Calculated properties

[r2SCAN meta-GGA] ZrTi₂Rh₂In₃ (Amm2, orthorhombic): optical reflectivity R at 450 nm = 53 %, optical reflectivity R at 550 nm = 54 %, optical reflectivity R at 633 nm = 56 %, optical reflectivity R at 650 nm = 58 %
[r2SCAN meta-GGA] Ca₆Ag₁₆P (Im3̄m, cubic): optical reflectivity R at 450 nm = 60 %, optical reflectivity R at 550 nm = 67 %, optical reflectivity R at 633 nm = 73 %, optical reflectivity R at 650 nm = 74 %
[r2SCAN meta-GGA] NiPdP (P4/nmm, tetragonal): optical reflectivity R at 450 nm = 40 %, optical reflectivity R at 550 nm = 42 %, optical reflectivity R at 633 nm = 39 %, optical reflectivity R at 650 nm = 39 %
[r2SCAN meta-GGA] Ba₂InO₄ (I4/mmm, tetragonal): optical reflectivity R at 450 nm = 13 %, optical reflectivity R at 550 nm = 9 %, optical reflectivity R at 633 nm = 19 %, optical reflectivity R at 650 nm = 20 %
[r2SCAN meta-GGA] La₃Ni₃Al (Cmcm, orthorhombic): optical reflectivity R at 450 nm = 58 %, optical reflectivity R at 550 nm = 58 %, optical reflectivity R at 633 nm = 60 %, optical reflectivity R at 650 nm = 60 %
[r2SCAN meta-GGA] Ag₂GaS₃ (Imm2, orthorhombic): optical reflectivity R at 450 nm = 16 %, optical reflectivity R at 550 nm = 10 %, optical reflectivity R at 633 nm = 11 %, optical reflectivity R at 650 nm = 11 %
[r2SCAN meta-GGA] YIn₂F₄ (I4/mmm, tetragonal): optical reflectivity R at 450 nm = 60 %, optical reflectivity R at 550 nm = 60 %, optical reflectivity R at 633 nm = 61 %, optical reflectivity R at 650 nm = 61 %
[r2SCAN meta-GGA] SrAg₃Cd₂ (P6/mmm, hexagonal): optical reflectivity R at 450 nm = 64 %, optical reflectivity R at 550 nm = 75 %, optical reflectivity R at 633 nm = 80 %, optical reflectivity R at 650 nm = 81 %
[r2SCAN meta-GGA] Sr₂Ag₃Sn₆ (P6̄2m, hexagonal): optical reflectivity R at 450 nm = 62 %, optical reflectivity R at 550 nm = 58 %, optical reflectivity R at 633 nm = 65 %, optical reflectivity R at 650 nm = 65 %
[r2SCAN meta-GGA] La4O3N (Pm-3m): optical reflectivity R at 450 nm = 9 %, optical reflectivity R at 550 nm = 42 %, optical reflectivity R at 633 nm = 73 %, optical reflectivity R at 650 nm = 77 %
[r2SCAN meta-GGA] Ti₄Rh₇Ge₆ (Im3̄m, cubic): optical reflectivity R at 450 nm = 53 %, optical reflectivity R at 550 nm = 53 %, optical reflectivity R at 633 nm = 52 %, optical reflectivity R at 650 nm = 52 %
[r2SCAN meta-GGA] La₄Mg₃Ni₂ (P2/m, monoclinic): optical reflectivity R at 450 nm = 52 %, optical reflectivity R at 550 nm = 60 %, optical reflectivity R at 633 nm = 58 %, optical reflectivity R at 650 nm = 58 %
[r2SCAN meta-GGA] NiRh₂Ir (I4/mmm, tetragonal): optical reflectivity R at 450 nm = 76 %, optical reflectivity R at 550 nm = 79 %, optical reflectivity R at 633 nm = 79 %, optical reflectivity R at 650 nm = 79 %
[r2SCAN meta-GGA] HfZr₂Si₂ (P4/mbm, tetragonal): optical reflectivity R at 450 nm = 42 %, optical reflectivity R at 550 nm = 48 %, optical reflectivity R at 633 nm = 51 %, optical reflectivity R at 650 nm = 50 %
[r2SCAN meta-GGA] Gd₂GaGe (Amm2, orthorhombic): optical reflectivity R at 450 nm = 44 %, optical reflectivity R at 550 nm = 45 %, optical reflectivity R at 633 nm = 45 %, optical reflectivity R at 650 nm = 45 %
[r2SCAN meta-GGA] Y2PtSi (P21/m): optical reflectivity R at 450 nm = 41 %, optical reflectivity R at 550 nm = 51 %, optical reflectivity R at 633 nm = 54 %, optical reflectivity R at 650 nm = 54 %
[r2SCAN meta-GGA] Ti₃GeCN (P3̄m1, trigonal): optical reflectivity R at 450 nm = 48 %, optical reflectivity R at 550 nm = 52 %, optical reflectivity R at 633 nm = 57 %, optical reflectivity R at 650 nm = 58 %
[r2SCAN meta-GGA] LaPt₃Al₂ (Cmcm, orthorhombic): optical reflectivity R at 450 nm = 50 %, optical reflectivity R at 550 nm = 50 %, optical reflectivity R at 633 nm = 55 %, optical reflectivity R at 650 nm = 56 %
[r2SCAN+rVV10] Sr₃Hg₂Sb₄ (C2/m, monoclinic): optical reflectivity R at 450 nm = 46 %, optical reflectivity R at 550 nm = 46 %, optical reflectivity R at 633 nm = 45 %, optical reflectivity R at 650 nm = 44 %
[r2SCAN meta-GGA] Mg₂IrAl₃ (P6₃/mmc, hexagonal): optical reflectivity R at 450 nm = 57 %, optical reflectivity R at 550 nm = 51 %, optical reflectivity R at 633 nm = 47 %, optical reflectivity R at 650 nm = 48 %
[r2SCAN meta-GGA] CaCu₅Al₇ (Imm2, orthorhombic): optical reflectivity R at 450 nm = 66 %, optical reflectivity R at 550 nm = 63 %, optical reflectivity R at 633 nm = 62 %, optical reflectivity R at 650 nm = 62 %
[r2SCAN meta-GGA] YRh2B (P6222): optical reflectivity R at 450 nm = 47 %, optical reflectivity R at 550 nm = 52 %, optical reflectivity R at 633 nm = 53 %, optical reflectivity R at 650 nm = 52 %
[r2SCAN meta-GGA] Zr5SnSb2 (I4/mcm): optical reflectivity R at 450 nm = 40 %, optical reflectivity R at 550 nm = 44 %, optical reflectivity R at 633 nm = 49 %, optical reflectivity R at 650 nm = 50 %
[r2SCAN meta-GGA] Sc2MgIr3 (Cmmm): optical reflectivity R at 450 nm = 42 %, optical reflectivity R at 550 nm = 54 %, optical reflectivity R at 633 nm = 62 %, optical reflectivity R at 650 nm = 63 %
[r2SCAN+rVV10] Ba₂LaAl₂As₄ (C2/m, monoclinic): optical reflectivity R at 450 nm = 34 %, optical reflectivity R at 550 nm = 32 %, optical reflectivity R at 633 nm = 31 %, optical reflectivity R at 650 nm = 30 %
[r2SCAN meta-GGA] Zr₄InGaC₂ (P6̄m2, hexagonal): optical reflectivity R at 450 nm = 46 %, optical reflectivity R at 550 nm = 49 %, optical reflectivity R at 633 nm = 49 %, optical reflectivity R at 650 nm = 49 %